First-principles data

formula & symmetry & method & remark & directionally averaged hole effective mass (harmonic mean) [mₑ] \\
\hline
GaAl₂P₂Sb & I4̄m2 & PBEsol & doubtful & 0.224 \\
YLu₃W₄N₁₂ & C2 & optPBE-vdW & - & 0.914 \\
HgO & P3221 & r2SCAN+D3(BJ) & - & 1.561 \\
Ba₃ZnP₂O & P4/mmm & optB88-vdW & - & 0.324 \\
K2LiScBr6 & I4/m & PBEsol & doubtful & 1.586 \\